## FeAl6Ge2 [P-62m], (10-10) surface, 5.8 Å film
v2-sregTM results
work function: 4.17 eV

## tetragonal PtSe [P4$_2$/mmc]
HSE06 + SOC results
undoped Seebeck coefficient (a, 600 K): -191 μV/K
undoped Seebeck coefficient (a, 900 K): -136 μV/K
undoped Seebeck coefficient (c, 600 K): 377 μV/K
undoped Seebeck coefficient (c, 900 K): 180 μV/K

## orthorhombic Zn$_5$AgBa$_6$ [Cmmm]
r2SCAN meta-GGA results
nearest neighbours (Ba–Zn): 3.46 Å
nearest neighbours (Ba–Ag): 3.53 Å

## monoclinic Sn$_2$VS$_6$ [C2/m]
r2SCAN meta-GGA results
net moment: 0.11 μB per atom

## rhombohedral In$_2$Zn$_3$Se$_6$ [R3]
r2SCAN meta-GGA results
refractive indices for light polarised (across c): 2.588
refractive indices for light polarised (along c): 2.590

## tetragonal Pd$_5$Co$_4$ [I4/mmm]
MACE-MPA-0 (machine-learned potential) results
lowest optical phonon at the zone centre (negative if imaginary): 100.0 cm⁻¹

## triclinic C$_{34}$H$_{20}$F$_4$O$_2$ [P$\bar{1}$]
r²SCAN+rVV10 results
elastic constant (C24): 3.8 GPa
elastic constant (C25): 6.3 GPa
elastic constant (C26): 6.1 GPa
elastic constant (C34): 5.8 GPa
elastic constant (C35): -8.9 GPa
elastic constant (C36): -5.1 GPa

## monoclinic Ga$_2$Ag$_2$Te$_3$Se [C2]
r²SCAN+rVV10 results
bulk modulus: 52 GPa